Computed values

Compound	Space group	Functional	Result
triclinic V8Zn16Bi7LaO48	P1	r2SCAN	cell volume (80 atoms) 1041 Å³
tetragonal cesium rubidium barium phosphide CsRbBa2P2	P-4m2	r2SCAN	cell volume 243.6 Å³; number of atoms in the cell 6